Simulation summary

1. V2WIr3 in P4/mmm: r2SCAN energy above hull 41 meV/atom, cohesive energy 6.91 eV/atom, states at Fermi level 0.85 per eV per atom, unenhanced Sommerfeld coefficient 12.00 mJ/(mol K²), density 16.96 g/cm³, formation energy with spin-orbit coupling -0.458 eV/atom
2. Zn₂CoSc₈ in C2/m: r2SCAN energy above hull 28 meV/atom, cohesive energy 3.82 eV/atom, states at Fermi level 0.56 per eV per atom, unenhanced Sommerfeld coefficient 14.4 mJ/(mol K²), density 4.00 g/cm³